formula, symmetry, system, theory, remark, electron band mass [mₑ]
B₂NP, "Pmc2₁, no. 26", -, PBE, doubtful, 0.28
beta-lithium antimonide, -, +1.6% (001) biaxial strain, r²SCAN, doubtful: the differences between the cells may be largely numerical noise or rounding, 0.36